1. HfNi2Ga/ZnO(10-10) stack: r2SCAN with HSE06 band edges (remark: this method failed its lab check) barrier height Φ_Bn -0.26 eV, barrier height Φ_Bp 2.76 eV
2. AgZnAlF6 [P-31c], electrons: r2SCAN+SOC thermopower S with 1e+18 carriers/cm³ at 900 K -558 uV/K, thermopower S with 1e+19 carriers/cm³ at 900 K -361 uV/K, thermopower S with 1e+20 carriers/cm³ at 900 K -178 uV/K
3. Ta(110) [Im-3m]/HfSe2(0001) [P-3m1] interface: r2SCAN+rVV10 minimum interfacial distance 2.62 Å, interface dipole barrier -0.03 eV
4. VPbO2 [R-3m], uniaxial [11-20] strain of +1%: optB88-vdW computed band gap E_g 0.00 eV
5. ordered Hg0.5Zn0.5Te [Pmn21]: r2SCAN+rVV10 ratio of bulk modulus to shear modulus 2.57, longitudinal sound velocity 3.21 km/s, transverse wave speed c_T 1.62 km/s, average acoustic velocity 1.82 km/s, θ_Debye 172 K, minimum phonon thermal conductivity 0.36 W/m-K
6. BaSeS [Cmcm]: r2SCAN+rVV10 conduction-band effective mass 0.73 m_0
7. CoNi5S8 [F-43m], uniaxial [110] strain of +0.8%: r2SCAN DOS near E_F (about ±0.4 eV) 0.547 states/eV per atom, E_strained − E_unstrained 0.393 meV atom⁻¹, axial stress under uniaxial loading (tensile positive) 1.184 GPa
8. V2RuB2 [Cmmm]: r2SCAN B–B nearest-neighbor distance 1.76 Å, d_NN(V–B) 2.22 Å, d_NN(Ru–B) 2.30 Å
9. La2Ni4Ge3As [P4mm]: r2SCAN per-atom electron population of the occupied Ge(4s) states 1.4, E_F-referenced center of mass of the occupied Ge 4s partial DOS -9.02 eV, per-atom electron population of the occupied Ge(4p) states 3.0, E_F-referenced center of mass of the occupied Ge 4p partial DOS -3.24 eV, per-atom electron population of the occupied As(4s) states 1.5, E_F-referenced center of mass of the occupied As 4s partial DOS -11.78 eV
10. Ti3O4 [P42/mnm]: r2SCAN+U maximum local moment m_max 0.79 μ_B, saturation magnetic polarisation J_s 0.00 T
11. CdNiRhF6 [P-31c]: r2SCAN+U distance to the convex hull 132 meV atom⁻¹, ρ_calc 5.44 g/cm³
12. AgHg2InS4 [I-42m]: r2SCAN+rVV10 bulk elastic modulus 62 GPa